Formula	Symmetry	Method	Remark	Formation energy [eV/atom]
ordered In0.25Ga0.25Al0.5N	P3m1, no. 156	MACE-MPA-0 (machine-learned potential)	-	-0.78
SbInO3	Pnma, no. 62	WC	doubtful: it includes the strain energy of another functional's geometry	-1.40